Computed values

MgZn4S3Te2 (space group Cm) | DFT-HSE06 | volume of the unit cell 478.2 Å³ | number of formula units Z 2
As2FeAlO6 (space group R3m) | DFT-PBE | cell volume V (hexagonal axes, 30 atoms) 381.5 Å³
La5Ir3 (space group P4/ncc) | DFT-r2SCAN | conventional cell volume 868.5 Å³ | number of atoms in the cell 32
In6N3As2Sb (space group Cm) | DFT-PBEsol | unit-cell volume (Z = 2) 524.0 Å³
KAuF4 (space group I4/mcm) | DFT-r2SCAN | unit cell volume (Z = 4) 408.7 Å³ | volume per atom 17.03 Å³
La2InO2 (space group I4/mmm) | DFT-r2SCAN | unit cell volume 237.8 Å³ | number of atoms in the cell 10
La2ThSnS6 (space group P2_1/m) | r²SCAN+rVV10 | unit cell volume (20 atoms) 491.4 Å³
zinc-blende Si0.5Ge0.5 | DFT-PBE | cell volume (8 atoms) 175.4 Å³
Al4NP2As (space group P-4m2) | GFN1-xTB (tight binding) | conventional cell volume 152.0 Å³ | number of atoms in the cell 8
Ca2GaGeP (space group P21/m) | r²SCAN+rVV10 | conventional cell volume 245.9 Å³ | number of formula units Z 2 | volume per atom 24.59 Å³
ZrTaC2 (space group P4/mmm) | DFT-PBE | cell volume V 48.02 Å³ | number of formula units Z 1 | volume per atom 12.01 Å³
ZrNb3Ru4 (space group Im-3m) | DFT-PBE | unit cell volume (16 atoms) 261.1 Å³
Rb3IrBr6 (space group P2_1/c) | r²SCAN+rVV10 | conventional cell volume 684.0 Å³ | number of formula units Z 2
rhombohedral Sb2Se3 (space group R-3m) | r²SCAN+rVV10 | unit cell volume (hexagonal axes) 407.5 Å³ | number of atoms in the cell 15
Ba2Pd2TeSeO12 (space group C2) | DFT-HSE06 | unit cell volume (Z = 2) 526.2 Å³
CuZn2AlSe4 (space group I-42m) | r²SCANh | unit-cell volume 354.2 Å³ | number of formula units Z 2 | volume per atom 22.14 Å³
Ga4TeSeS2 (space group P3m1) | PBE+D3(BJ) | unit cell volume (8 atoms) 194.3 Å³
Zn2InAl3O8 (space group Cm) | DFT-PBE | unit cell volume 301.9 Å³ | number of formula units Z 2
Ti2AuGa (space group Cmmm) | DFT-r2SCAN | volume of the unit cell (8 atoms) 130.5 Å³
A15 Mo3Sn | DFT (LDA) | unit-cell volume (Z = 2) 128.1 Å³ | volume per atom 16.01 Å³
Be15AlC8 (space group F-43m) | DFT-r2SCAN | cell volume (Z = 4) 677.8 Å³ | volume per atom 7.060 Å³
LaPt2O4 (space group P4_2/mmc) | DFT-r2SCAN | volume of the unit cell (Z = 2) 202.4 Å³ | volume per atom 14.46 Å³
CsCuZrBr6 (space group P1) | r²SCAN+rVV10 | unit cell volume 283.8 Å³ | number of atoms in the cell 9 | volume per atom 31.53 Å³
Cs4Rb6K4Si4Te3F24 (space group R-3m) | DFT-r2SCAN | cell volume (hexagonal axes) 3204 Å³ | number of atoms in the cell 135